Simulation summary

With DFT (PBE), we obtain for Ni6BeSi2 [P-62m] a cell volume V (Z = 1) of 94.68 Å³.
With r2SCAN meta-GGA, we obtain for LaYPdCu [F-43m] a unit-cell volume of 366.9 Å³ and a number of atoms in the cell of 16.
With DFT-LDA, we obtain for MoSn2 [I4/mcm] a volume of the conventional unit cell (Z = 4) of 239.4 Å³ and a volume per atom of 19.95 Å³.
With SevenNet-l3i5 (machine-learned potential), we obtain for Ru2Si3 [I4/mmm] a unit cell volume of 129.8 Å³ and a number of atoms in the cell of 10.
Calculations on LiSn3 [I4/mmm] with r²SCAN+rVV10 yield a cell volume V (Z = 2) of 193.8 Å³.
Calculations on Bi12CrO20 [I23] with r²SCAN+U yield a cell volume (66 atoms) of 1060 Å³.
With r2SCAN meta-GGA, we obtain for LiTi2C [Cm] a volume of the unit cell (Z = 2) of 122.7 Å³.
Calculations on CaEu2WO6 [C2/m] with r2SCAN meta-GGA yield a volume of the unit cell (20 atoms) of 273.4 Å³.
With r²SCAN+rVV10, we obtain for Mg2Ga2SeS4 [P-3m1] a cell volume V (9 atoms) of 185.3 Å³.
Calculations on CsIBr [Cm] with AM05 yield a unit-cell volume of 653.4 Å³ and a number of atoms in the cell of 12.
With HSE06 hybrid DFT, we obtain for Ba4Sc2TaSnO12 [I4/mmm] a unit cell volume of 564.2 Å³, a number of atoms in the cell of 40 and a volume per atom of 14.11 Å³.
Calculations on Ag [R-3m] with DFT (PBEsol) yield a conventional cell volume (hexagonal axes) of 149.8 Å³ and a number of atoms in the cell of 9.
Calculations on Li2Al2SSe3 [C2] with DFT (PBEsol) yield a conventional cell volume of 352.1 Å³, a number of formula units Z of 2 and a volume per atom of 22.00 Å³.
Calculations on ScMnFeCoC [Pmmm] with PET-OMat-S (machine-learned potential) yield a unit cell volume of 57.02 Å³, a number of atoms in the cell of 5 and a volume per atom of 11.40 Å³.
With DFT (PBE), we obtain for RuAg2Co3 [P3m1] a volume of the conventional unit cell (6 atoms) of 82.39 Å³.
Calculations on Sc2SbTe5 [P3m1] with r²SCAN+rVV10 yield a conventional cell volume of 248.2 Å³ and a number of atoms in the cell of 8.
With MEAM (force field), we obtain for MnFe3 [R-3m] a conventional cell volume (hexagonal axes) of 142.4 Å³ and a number of atoms in the cell of 12.
Calculations on SrSi2 [P-3m1] with DFT (PBEsol) yield a unit cell volume (Z = 1) of 68.65 Å³ and a volume per atom of 22.88 Å³.
Calculations on Sr3SnI2 [Immm] with r²SCAN+rVV10 yield a unit cell volume (12 atoms) of 477.1 Å³.
With AM05, we obtain for Z-phase TaCrN a unit cell volume (6 atoms) of 64.98 Å³.
Calculations on HfTa4 [Fmmm] with r2SCAN meta-GGA yield a volume of the conventional unit cell (Z = 4) of 375.5 Å³.
Calculations on TiB2 [I4_1/amd] with LAK yield a unit cell volume (Z = 4) of 103.2 Å³.
Calculations on Ti5Ru4Cu4 [I4/mmm] with r2SCAN meta-GGA yield a volume of the unit cell of 356.2 Å³ and a number of atoms in the cell of 26.
With vdW-DF-cx, we obtain for wurtzite CdS [P6_3mc] a cell volume (Z = 2) of 99.80 Å³.
With DFT (PBE), we obtain for Ag2S [Pn-3m] a unit-cell volume (6 atoms) of 165.0 Å³ and a volume per atom of 27.50 Å³.
Calculations on HfNbO4 [Pc] with MACE-MPA-0 (machine-learned potential) yield a unit-cell volume of 138.1 Å³ and a number of formula units Z of 2.
Calculations on antiperovskite Ca3SbN with DFT (PBE) yield a unit cell volume of 115.2 Å³ and a number of atoms in the cell of 5.
With r2SCAN meta-GGA, we obtain for Sc8HfB12N2F [R3m] a unit cell volume (hexagonal axes) of 768.2 Å³ and a number of formula units Z of 3.
With vdW-DF2, we obtain for Sc2STe2 [R-3m] a conventional cell volume (hexagonal axes) of 439.3 Å³, a number of atoms in the cell of 15 and a volume per atom of 29.28 Å³.
With PET-OMAD-S (machine-learned potential), we obtain for Mo6SnPb [Pm-3] a unit cell volume of 132.0 Å³ and a number of formula units Z of 1.
With GFN1-xTB (tight binding), we obtain for In5GaP5As [P3m1] a volume of the conventional unit cell (12 atoms) of 311.4 Å³.
Calculations on beta-Mg3As2 [P-3m1] with DFT (PBEsol) yield a unit cell volume of 105.0 Å³, a number of atoms in the cell of 5 and a volume per atom of 21.00 Å³.